First-principles data

Pd7Sr3B2 (R-3m) / r²SCAN / plasma frequency: 2.70 eV / rms Fermi velocity: 4.76 ×10⁵ m/s / resistivity times mean free path: 34.6 ×10⁻¹⁶ Ω m² / lowest plasma frequency: 2.19 eV / highest plasma frequency: 3.50 eV / resistivity times mean free path along best axis: 22.1 ×10⁻¹⁶ Ω m²